Y3C2Cl2 [#166] by r²SCAN+D4 => volume of the unit cell (hexagonal axes) 424.4 Å³, number of formula units Z 3, volume per atom 20.21 Å³
ordered Si2.5Ge0.5N4 [#9] by PBEsol => cell volume (56 atoms) 605.3 Å³, volume per atom 10.81 Å³
NbMnGa [#194] by MACE-MPA-0 (machine-learned potential) => unit cell volume (6 atoms) 91.29 Å³
Sn2HgBi2 [#139] by HSE06 => conventional cell volume 360.9 Å³, number of atoms in the cell 10
CaAsP [Pm] by optB88-vdW => conventional cell volume 132.8 Å³, number of formula units Z 2
SnPb3HgSe5 [#8] by r²SCAN (remark: doubtful: the cells may differ in a second way, such as a distortion that only some of them made, so their differences needn't come from the stated change) => unit-cell volume (Z = 2) 564.9 Å³, volume per atom 28.24 Å³
Ca3Mn2Bi2Te2 [#166] by r²SCAN => conventional cell volume (hexagonal axes, 27 atoms) 813.8 Å³, volume per atom 30.14 Å³
Sn4As3 [#166] by PET-OMat-S (machine-learned potential) => cell volume (hexagonal axes, Z = 3) 551.4 Å³, volume per atom 26.26 Å³